DFT results

1. Na-doped SnS (10^19.6 cm⁻³) grown at 700 °C with an anion share of 1: VASP (PBEsol) common logarithm of the number of holes per cubic centimeter 20.18, log₁₀ solid solubility (cm⁻³) 20.73, dopant supersaturation -0.405 eV
2. Ga-doped Si (10^20 cm⁻³) grown at 800 °C: VASP (PBEsol) common logarithm of the number of holes per cubic centimeter 20.00, compensating charge density (log10 of the value in cm⁻³) 13.25, dopant supersaturation 0.107 eV
3. Ga-doped Ge (10^19.75 cm⁻³) grown at 900 °C: HSE with exchange set by host (25% Si, 33% Ge) common logarithm of the number of holes per cubic centimeter 19.75, thermal ionisation energy of the acceptor 0.00983 eV, dopant supersaturation -0.644 eV
4. Zn-doped GaSb (10^20.6 cm⁻³) grown at 700 °C with an anion share of 0.73: our DFT code (r²SCAN) common logarithm of the number of holes per cubic centimeter 20.60, thermal ionisation energy of the acceptor 0.0106 eV
5. SiC (polytype 4H, dopant B, dopant concentration 10^18.85/cm³, growth temp. 2000 °C, anion share 1): VASP (PBEsol) common logarithm of the number of holes per cubic centimeter 18.10, compensating charge density (log10 of the value in cm⁻³) 14.75, dopant supersaturation -0.646 eV
6. diamond (C) containing 10^19.7 B atoms/cm³, synthesized in 10^−1 bar of hydrogen at 1700 °C and subsequently heat-treated at 700 °C: HSE (25% exact exchange, 33% in cubic BN) defect energies in mass action (remark: hydrogen from H2 or its compound with the anion, whichever gives it the lower chemical potential) common logarithm of the number of holes per cubic centimeter 18.20, dopant supersaturation -0.0899 eV
7. 4H-SiC co-doped with Sc (10^19.5 cm⁻³) and Sn (10^19.5 cm⁻³) and grown at 2175 °C with an anion share of 1: VASP (PBEsol) common logarithm of the number of holes per cubic centimeter 17.66, thermal ionisation energy of the acceptor 0.286 eV, log₁₀ solid solubility (cm⁻³) 12.95, dopant supersaturation 1.13 eV
8. GaSb, doped with 10^20.4 cm⁻³ Zn, grown at 400 °C with anion share 0.6 and 10^−1 bar of hydrogen, annealed at 400 °C: VASP (PBEsol) common logarithm of the number of holes per cubic centimeter 20.40, thermal ionisation energy of the acceptor 0.0105 eV
9. Ga-doped SiGe (25% Ge, [Ga] = 10^19.5 cm⁻³) grown at 600 °C: HSE (25% exact exchange in Si, 33% in Ge) defect energies with mass action common logarithm of the number of holes per cubic centimeter 19.50, dopant supersaturation 0.121 eV
10. Be-doped GaAs (10^15.8 cm⁻³) grown at 875 °C with an anion share of 0.5: VASP (PBEsol) common logarithm of the number of holes per cubic centimeter 16.47, compensating charge density (log10 of the value in cm⁻³) 13.56, dopant supersaturation -1.70 eV
11. Zn-doped GaSe (10^16.65 cm⁻³) grown at 600 °C with an anion share of 0.8: VASP (PBEsol with hybrid band edges) common logarithm of the number of holes per cubic centimeter 15.15, log₁₀ solid solubility (cm⁻³) 17.05, dopant supersaturation -0.134 eV
12. P-doped ZnTe (10^18 cm⁻³) grown at 600 °C with an anion share of 0: our DFT code (r²SCAN) common logarithm of the number of holes per cubic centimeter 17.87, thermal ionisation energy of the acceptor 0.0447 eV, log₁₀ solid solubility (cm⁻³) 19.77, dopant supersaturation -0.637 eV
13. WSe2, doped with 10^19 cm⁻³ Nb, grown at 1100 °C with anion share 0.55: VASP (PBEsol with hybrid band edges) common logarithm of the number of holes per cubic centimeter 18.17, log₁₀ solid solubility (cm⁻³) 20.86, dopant supersaturation -1.08 eV
14. ZnTe, doped with 10^19.9 cm⁻³ As, grown at 1000 °C with anion share 0.2: our DFT code (r²SCAN) common logarithm of the number of holes per cubic centimeter 19.90, log₁₀ solid solubility (cm⁻³) 20.50, dopant supersaturation -0.361 eV
15. Ga-doped GeSi (50% Si, [Ga] = 10^20.1 cm⁻³) grown at 900 °C: HSE with exchange set by host (25% Si, 33% Ge) common logarithm of the number of holes per cubic centimeter 20.10, thermal ionisation energy of the acceptor 0.0306 eV, dopant supersaturation -0.0990 eV
16. Zn-doped GaAs (10^19.39 cm⁻³) grown at 900 °C with an anion share of 0.53: our DFT code (r²SCAN) common logarithm of the number of holes per cubic centimeter 19.39, compensating charge density (log10 of the value in cm⁻³) 13.72, dopant supersaturation -0.711 eV
17. Zn-doped GaAs (10^20.56 cm⁻³) grown at 1000 °C with an anion share of 0.6: HSE (33% exact exchange) defect energies in mass action common logarithm of the number of holes per cubic centimeter 20.43, compensating charge density (log10 of the value in cm⁻³) 19.56, log₁₀ solid solubility (cm⁻³) 20.30, dopant supersaturation 0.110 eV
18. K-doped CuInSe₂ (10^18 cm⁻³) grown at 950 °C with an anion share of 0.8 and a Cu share of 0.5: VASP (PBEsol with hybrid band edges) common logarithm of the number of holes per cubic centimeter 13.05, compensating charge density (log10 of the value in cm⁻³) 20.6, dopant supersaturation 0.475 eV
19. WS₂ doped to 10^20.62 cm⁻³ with phosphorus and grown at 1100 °C in 10^0 bar of hydrogen with the anion chemical potential a fraction 0.75 of the way from the anion-poor to the anion-rich limit: VASP (PBEsol) (remark: hydrogen from H2 or its compound with the anion, whichever gives it the lower chemical potential) common logarithm of the number of holes per cubic centimeter 20.52, compensating charge density (log10 of the value in cm⁻³) 19.59, log₁₀ solid solubility (cm⁻³) 18.47, dopant supersaturation 1.02 eV
20. CuAlO2 with 50% CuGaO2, doped with 10^20.7 cm⁻³ Mg, grown at 1050 °C with anion share 0.6 and copper share 1 and 10^0 bar of hydrogen, annealed at 500 °C: our DFT code (r²SCAN) (remark: hydrogen from H2 or its compound with the anion, whichever gives it the lower chemical potential) common logarithm of the number of holes per cubic centimeter 19.78, dopant supersaturation -0.626 eV
21. 10^20 cm⁻³ B-doped Si after growth at 1200 °C in 10^−2 bar of hydrogen followed by an anneal at 375 °C: VASP (PBEsol with hybrid band edges) common logarithm of the number of holes per cubic centimeter 20.00, thermal ionisation energy of the acceptor 0.0274 eV, log₁₀ solid solubility (cm⁻³) 19.95, dopant supersaturation 0.0277 eV
22. GaAs with 50% GaSb, doped with 10^18.43 cm⁻³ Cd, grown at 500 °C with anion share 0.3: HSE (33% exact exchange) defect energies with PBEsol corrections in mass action common logarithm of the number of holes per cubic centimeter 18.35
23. GaSb–AlSb alloy (40% AlSb) doped with Mg to 10^19.1 cm⁻³, grown at 520 °C, anion share 0.5 and a hydrogen partial pressure of 10^−3 bar, with a post-growth anneal at 350 °C: our DFT code (r²SCAN) common logarithm of the number of holes per cubic centimeter 19.10, thermal ionisation energy of the acceptor 0.0183 eV, log₁₀ solid solubility (cm⁻³) 19.47, dopant supersaturation -0.125 eV
24. SiC (polytype 4H, dopant Ga, dopant concentration 10^17.4/cm³, growth temp. 1600 °C, anion share 1): VASP (PBEsol with hybrid band edges) common logarithm of the number of holes per cubic centimeter 14.67, compensating charge density (log10 of the value in cm⁻³) 12.61, dopant supersaturation -0.589 eV